Calculated properties

We ran r2SCAN meta-GGA on BaSbF7 [P-1] (at 300 kelvin) and found that its a-axis phonon thermal conductivity κph is 0.95 W/mK, its κL along b is 0.58 W/mK and its phonon thermal conductivity parallel to c is 0.62 W/mK.

We ran r2SCAN meta-GGA on paracelsian-type SrGa2Si2O8 (at 300 kelvin) and found that its a-axis phonon thermal conductivity κph is 3.0 W/mK, its κL along b is 2.6 W/mK and its phonon thermal conductivity parallel to c is 3.5 W/mK.

We ran r2SCAN meta-GGA on GeSiS4 [I-4] (at 300 kelvin) and found that its a-axis phonon thermal conductivity κph is 8.4 W/mK, its κL along b is 8.4 W/mK and its phonon thermal conductivity parallel to c is 11 W/mK.

We ran r2SCAN+U on ScGaCr2O6 [R3] (at 300 kelvin) and found that its a-axis phonon thermal conductivity κph is 17 W/mK, its κL along b is 17 W/mK and its phonon thermal conductivity parallel to c is 16 W/mK.